DFT results

When an interstitial Fe atom (Fe_i) in α′-Ga2S3 (Cc) is calculated with r²SCAN, the relaxation volume of one Fe interstitial is 12.5 Å^3 and the change in total magnetization of the cell upon insertion of one Fe atom is 2.14 Bohr magnetons.